First-principles data

Formula; Symmetry; System; Theory; Result
strontium scandium zirconium arsenide (Sr3Sc2ZrAs6); C2/m; -; r²SCAN+rVV10; volume 25.0 Å^3/atom
platinum selenide (PtSe2); R-3m; -; HSE06+SOC; "undoped conductivity σ divided by scattering time τ at 300 K 0.00069 ×10¹⁸ per Ω m s; undoped conductivity σ divided by scattering time τ at 600 K 0.16 ×10¹⁸ per Ω m s; undoped conductivity σ divided by scattering time τ at 900 K 1.2 ×10¹⁸ per Ω m s"
delta′-Ti2N; I41/amd; -; linear response in r²SCAN; λep 0.34
YSc3In4; Pmma; Y 3d core level, reference: yttrium, in space group 194; r²SCAN; "EB referred to the Fermi level 155.79 eV; core-level binding energy shift -0.01 eV; initial-state core-level shift 0.03 eV; core-hole screening contribution to the binding energy shift -0.04 eV"
Fe-Ga-Al compound Fe7GaAl4; P-3m1; (10-13) surface; r²SCAN; surface energy γ 1.90 J m-2
Ga3AsTe2Se; Cm; -; r²SCAN+rVV10 and r²SCAN; "electron polaron coupling constant α 0.209; electron polaron binding energy Ep 4.8 meV; polaronic electron mass 0.11 mₑ; Frohlich coupling strength for holes 0.422; hole polaron binding energy 10 meV; average LO phonon energy 23 meV"
rubidium neptunium zirconium selenide (Rb3Np2ZrSe6); C2/m; -; r²SCAN+rVV10; "local magnetic moment on Np 3.76 μB; local magnetic moment on Zr 0.47 μB"
calcium lanthanum gold telluride (CaLaAuTe3); P21/m; -; r²SCAN+rVV10; "B/G 2.27; vl 3.05 km s⁻¹; shear wave velocity 1.61 km s⁻¹; average sound speed v_avg 1.80 km s⁻¹; Debye temperature θD 169 K; theoretical minimum κL 0.35 W m-1 K-1"